Simulation summary

Within r²SCAN, KMgSbBr4Cl2 (C2) is found to have a conventional cell volume of 594.0 Å³, a number of formula units Z of 2 and a volume per atom of 33.00 Å³. Within rev-vdW-DF2, YIn2Te4 (R-3m) is found to have a conventional cell volume (hexagonal axes) of 759.1 Å³ and a number of formula units Z of 3. Within GGA-PBE, La3Tl5 (Cmcm) is found to have a conventional cell volume (32 atoms) of 983.4 Å³ and a volume per atom of 30.73 Å³. Within r2SCAN+SOC, Hf5Cd (P4/mmm) is found to have a conventional cell volume of 131.7 Å³ and a number of atoms in the cell of 6. Within MACE-MPA-0 (machine-learned potential), RuCo3Si8 (Cmmm) is found to have a conventional cell volume (24 atoms) of 323.4 Å³.